Within r²SCAN+rVV10, CsRb2OsBr8 [P-1] is found to have a nearest-neighbour Os–Br distance of 2.47 angstrom, a first-neighbor distance r(Br–Br) of 3.28 angstrom, a nearest-neighbour Rb–Br distance of 3.36 angstrom and a nearest-neighbour Cs–Br distance of 3.57 angstrom.
WRh4Pt4 [I4/mmm] was studied in DFT (r2SCAN), where its first-neighbor distance r(Pt–Pt) equals 2.68 angstrom and its nearest-neighbour W–Rh distance equals 2.71 angstrom.